When the nickel manganese bromide Ni2MnBr6 [C2/m] is calculated with r²SCAN+U+rVV10, the CBM effective mass is 5.00 mₑ.
We ran HSE12s on the scandium aluminum nitride Sc2AlN [P63/mmc] and found that its min. optical phonon freq. at Γ (imag. as negative) is 91.10 cm^-1.
When the hafnium tantalum nitride Hf5Ta3N12 [Pm] is calculated with r²SCAN, the ρ_calc is 11.73 g/cm³, the cohesive energy of the solid is 7.15 eV/atom and the density of states at the Fermi energy is 0.13 per eV per atom.
When the calcium bismuth oxide Ca4Bi2O [I4/mmm] is calculated with r²SCAN+rVV10, the electric field gradient Vzz at Bi is -5.36 ×10²¹ V/m², the ηQ(Bi) is 0.00, the abs(CQ) for Bi is 54.7 MHz, the highest Bi NQR frequency is 9.12 MHz, the electric field gradient Vzz at O is 2.98 ×10²¹ V/m² and the ηQ(O) is 0.00.
When the La-Y-Au-Zn compound LaYAuZn [F-43m] is calculated with r²SCAN, the ωp is 4.44 eV, the RMS Fermi velocity is 5.61 ×10⁵ m/s and the ρ·λ is 14.6 ×10⁻¹⁶ Ω m².
We ran r²SCAN on Hf2TiIn [P4/mmm] and found that its interband ε2 at 3 eV is 12 and its interband ε2 at 5 eV is 8.4.
We ran r²SCAN on the (001) surface of HfFeSi2 [Immm] (ending in Fe2Si4 over 2 Hf) and found that its E_vac − EF is 4.84 eV.
When the Ti-Ru-Pt-Cu compound TiRuPtCu [Pmmm] is calculated with r²SCAN, the interband ε2 at 3 eV is 25 and the interband ε2 at 5 eV is 8.2.
When H at an interstitial site (H_i) in ZnSiAsP [I212121] is calculated with r²SCAN with HSE06 band edges, the charge-state transition level (−/+) referenced to the VBM is 1.09 eV and the charge-state transition level (−/+) under the CBM is 0.72 eV.
When the yttrium bismuth selenide Y4BiSe3 [Cmmm] is calculated with r²SCAN+rVV10, the interband ε2 at 3 eV is 6.7 and the interband ε2 at 5 eV is 7.7.
When Sc2AuAl3 [R-3m] is calculated with r²SCAN, the magnetization is 0.055 T and the P(EF) is 14 %.
We ran r²SCAN on Li6GeBr8 [Fm-3m] and found that its formation energy relative to the convex hull is 18 meV atom⁻¹, its cohesive energy of the solid is 3.09 eV/atom and its ρ_calc is 3.69 g/cm³.
When Cr3Si on Si(110), with segregated Zn is calculated with r²SCAN with HSE06 band edges (remark: this method failed its lab check), the electron barrier height is 0.45 eV and the hole barrier height is 0.66 eV.
When La4N2TeSe2 [C2/m] is calculated with r²SCAN+rVV10, the electric field gradient Vzz at N is -1.02 ×10²¹ V/m², the ηQ(N) is 0.34, the abs(CQ) for N is 0.502 MHz, the highest N NQR frequency is 0.420 MHz, the electric field gradient Vzz at Te is 7.95 ×10²¹ V/m² and the ηQ(Te) is 0.11.
We ran r²SCAN+rVV10 on C4H6AgF6N2Sb [P21/c] and found that its computed min. direct gap (incl. SOC) is 3.53 eV.
We ran HSE06 on N at an interstitial site (N_i) in amorphous Ge33.33O66.67 (remark: this method failed its lab check; a learned potential made the glass) and found that its σ of ε(+1/0) − E_VBM over sites is 0.26 eV and its σ of ε(0/-1) − E_VBM over sites is 0.36 eV.
We ran r²SCAN+rVV10 on the Mg-Rh compound Mg2Rh [I4/mmm] and found that its ρ_calc is 5.02 g/cm³, its cohesive energy of the solid is 3.55 eV/atom and its density of states at the Fermi energy is 0.296 per eV per atom.
When NiAs-type IrSn is calculated with r²SCAN, the Fermi velocity (RMS average) is 9.18 10⁵ m/s, the a-axis plasma frequency is 6.91 eV, the ωp,b is 6.91 eV and the intraband plasma frequency for c-axis polarisation is 5.32 eV.
When the lithium calcium titanium fluoride LiCaTiF6 [Cc] is calculated with r²SCAN+U, the computed E_gap is 2.08 eV.
We ran r²SCAN+rVV10 on stannous selenide (SnSe) [P41212] and found that its ΔHf is -0.47 eV/atom. In the lab, SnSe (Pnma) shows a formation enthalpy of -94.1 kJ/mol (298 K).
We ran r²SCAN on Pt3Pb on Ge(001) and found that its energy per unit interface area is -1.06 J/m².
We ran LDA on the indium aluminum nitride In2AlN3 [P-3m1] ((0001)-plane biaxial strain: -1.6%) and found that its computed lowest direct band-gap energy E_dir is 1.256 eV.
We ran r²SCAN shifted to the HSE06 gap on the calcium silver scandium selenide Ca2AgScSe4 [P2/m] and found that its computed onset–gap separation (E_onset − E_gap) is 1.10 eV, its threshold energy for direct absorption of 10 per micrometer is 2.65 eV, its absorption coefficient at 589 nm from direct transitions is 0.25 per μm and its ideal solar cell efficiency for a 0.5 μm thick absorber with direct absorption only is 10.4 %.
We ran r²SCAN on the cerium nickel germanide CeNiGe [P63/mmc] and found that its shear modulus is 37 GPa and its modulus of elasticity in tension is 98 GPa.
When MgGaAl2 [P4/mmm] is calculated with r²SCAN, the Ga 4s projected DOS at the Fermi level (states/eV per Ga atom) is 0.077, the Ga 4p projected DOS at the Fermi level (states/eV per Ga atom) is 0.27 and the Al 3p projected DOS at the Fermi level (states/eV per Al atom) is 0.25.
When HoAgTe2 [P-421m] (at 300 K) is calculated with r²SCAN+rVV10, the κph ∥ a is 1.2 W/m-K, the κL along b is 1.2 W/m-K and the c-axis lattice thermal conductivity is 1.2 W/m-K.
We ran r²SCAN+U on Rb4Cu3HgF12 [Im-3m] and found that its n(Rb 4p) per atom summed over filled states is 6.0, its occupied Rb 4p band center relative to the valence band maximum is -8.96 eV, its n(Cu 3d) per atom summed over filled states is 9.1, its occupied Cu 3d band center relative to the valence band maximum is -3.85 eV, its n(Hg 5d) per atom summed over filled states is 9.9 and its occupied Hg 5d band center relative to the valence band maximum is -5.83 eV.
We ran r²SCAN on the La-Ni-Ga compound LaNi5Ga2 [Immm] and found that its ωp is 3.82 eV, its RMS Fermi velocity is 3.91 ×10⁵ m/s, its ρ·λ is 14.1 ×10⁻¹⁶ Ω m², its min. plasma freq. is 3.12 eV, its Drude plasma energy (maximum over directions) is 4.18 eV and its ρ × λ (best axis) is 12.4 ×10⁻¹⁶ Ω m².
When the Mg-Au-Zn compound Mg5AuZn4 [P4/mmm] is calculated with r²SCAN, the (ρλ)_max (worst transport axis) is 11.0 ×10⁻¹⁶ Ω m².
When the Ni-Pt-Al compound Ni5Pt6Al [C2/m] is calculated with r²SCAN, the Fermi-level DOS including spin-orbit effects is 0.79 per eV per atom and the binding energy per atom relative to free atoms (SOC included) is 5.08 eV/atom.
When a (11-20)-oriented Pb4SnS4Te surface [R3m] (t_film = 8.5 Å) is calculated with rSCAN (remark: doubtful: the cells may differ in a second way, such as a distortion that only some of them made, so their differences needn't come from the stated change), the computed lowest direct band-gap energy E_dir is 1.341 eV.
We ran r²SCAN on BaY5Ag6 [Cmmm] and found that its Ba 5d projected DOS at the Fermi level (states/eV per Ba atom) is 0.81, its Y 4d projected DOS at the Fermi level (states/eV per Y atom) is 0.89 and its Ag 4d projected DOS at the Fermi level (states/eV per Ag atom) is 0.056.